First-principles data

Task: estimate the PBEsol result for ordered Hf0.5Zr1.5Ni (No. 99).
Answer: near-Fermi-level density of states (DOS, window half-width ≈ 0.2 eV) 0.876 states/eV per atom, G_VRH 49.46 GPa, Young's modulus E in the Hill approximation 132.2 GPa, elastic modulus C11 217.6 GPa, elastic modulus C12 85.93 GPa and elastic modulus C13 106.9 GPa

Q: What does HSE06 give for the (010) surface of YPd6Zn5 (Cmmm) (6.2 Å film)?
A: The near-Fermi-level density of states (DOS, window half-width ≈ 0.2 eV) is 0.340 states/eV per atom.

Q: What does r2SCAN give for CaAg3Ga2 (No. 191)?
A: The near-Fermi-level density of states (DOS, window half-width ≈ 0.2 eV) is 0.393 states/eV per atom, the ħω_p (directional average) is 5.617 eV, the bare in-plane plasma frequency ω_p,ab is 4.720 eV, the bare c-axis plasma frequency ω_p,c is 7.079 eV, the orientationally averaged ρλ figure of merit is 13.47 10⁻¹⁶ Ω m² and the basal-plane ρλ is 16.05 10⁻¹⁶ Ω m².

Task: estimate the BLYP result for ZrTi2V6 (C2/m) (at 10 GPa).
Answer: near-Fermi-level density of states (DOS, window half-width ≈ 0.2 eV) 1.523 states/eV per atom

Task: estimate the HSE12 result for a (11-20)-oriented surface of Zr4SiC2P (No. 187) (5.0-Å-thick slab).
Answer: near-Fermi-level density of states (DOS, window half-width ≈ 0.2 eV) 0.218 states/eV per atom

Task: estimate the HSE06 result for Co2NiAl4 (R-3m).
Answer: near-Fermi-level density of states (DOS, window half-width ≈ 0.2 eV) 0.266 states/eV per atom, G_VRH 103.9 GPa, Young's modulus E in the Hill approximation 256.9 GPa, elastic modulus C11 315.3 GPa, elastic modulus C12 96.36 GPa and elastic modulus C13 90.12 GPa

Task: estimate the BEEF-vdW result for HgGaSSe (No. 186) (at the lattice parameters of InGaSSe).
Answer: near-Fermi-level density of states (DOS, window half-width ≈ 0.2 eV) 0.754 states/eV per atom

Task: estimate the MS0 result for Ti2Mg (No. 139).
Answer: near-Fermi-level density of states (DOS, window half-width ≈ 0.2 eV) 0.582 states/eV per atom and average electron speed at the Fermi level 2.547 10⁵ m/s